DFT results

MACE-MPA-0+D3(BJ) (machine-learned potential) run on chalcopyrite CuGaTe2 finished: unit cell volume (16 atoms) = 433.9 Å³, volume per atom = 27.12 Å³
r²SCAN+SOC run on WMoSi2 (space group P4mm) finished: unit cell volume (4 atoms) = 55.81 Å³, volume per atom = 13.95 Å³
DFT (r2SCAN) run on Ag2MnPbSe4 (space group I-42m) finished: unit cell volume (Z = 2) = 442.8 Å³, volume per atom = 27.67 Å³
AM05 run on SnBr2 (space group P42/mnm) finished: cell volume = 220.2 Å³, number of formula units Z = 2, volume per atom = 36.70 Å³